Calculations on a 2D slab of γ-palladium(II) chloride in P21/c (thickness of 4 layers) with rVV10 yield a cleavage energy of 0.35 J/m².
With r2SCAN+D3(BJ), we obtain for a 2D slab of I2NbSSe in P-1 (thickness of 2 layers) a cleavage energy of 0.26 J/m².
With HSE06+D3, we obtain for a 2D slab of LiCN4H2O in P-1 (thickness of 2 layers) a cleavage energy of 0.72 J/m².
Calculations on a 2D slab of titanium disulfide (TiS2) in P63mc (thickness of 3 layers) with rVV10 yield a cleavage energy of 0.42 J/m².
Calculations on a 2D slab of In2S2Se in R-3m (thickness of 2 layers) with r2SCAN+D3(BJ) (remark: doubtful: the cells may differ in a second way, such as a distortion that only some of them made, so their differences needn't come from the stated change) yield a cleavage energy of 0.26 J/m².